With DFT (r2SCAN), we obtain for Sr(BF4)2 (C2/m) an E_hull of 11 meV/atom, a cohesion energy of 5.40 eV atom⁻¹ and a ρ of 3.45 g cm⁻³.

Calculations on monoclinic UCeNa2Cl8 (No. 10) with r2SCAN+U yield an E_hull of 66 meV/atom and a ρ of 3.28 g cm⁻³.

With DFT (r2SCAN), we obtain for rhombohedral Tc2Ra3O8 (No. 166) an E_hull of 23 meV/atom, a cohesion energy of 5.37 eV atom⁻¹, a ρ of 7.15 g cm⁻³ and a SOC-corrected formation energy of -2.315 eV atom⁻¹.

With DFT (r2SCAN), we obtain for cubic PbAg3Na4F12 (No. 204) an E_hull of 26 meV/atom, a cohesion energy of 3.48 eV atom⁻¹, a ρ of 5.18 g cm⁻³ and a SOC-corrected formation energy of -2.143 eV atom⁻¹.